Calculated properties

the Sb center in GaN was studied in VASP (HSE06 on PBE+U geometries), where its E<sub>t</sub> − E<sub>v</sub> equals 1.189 eV, its decimal logarithm of the coefficient of hole capture equals -12.3 cm³/s and its C<sub>n</sub>,rad equals 1.97 10⁻¹³ cm³/s. Ca in Ga<sub>21</sub>In<sub>15</sub>N<sub>36</sub> (250 nm thick, doping 1E17 cm-3) was studied in VASP (HSE06 on PBE+U geometries), where its E<sub>t</sub> − E<sub>v</sub> equals 0.4753 eV, its V<sub>OC</sub> equals 1.50 V and its base-10 logarithm of the dark current density equals -25.5 A/cm².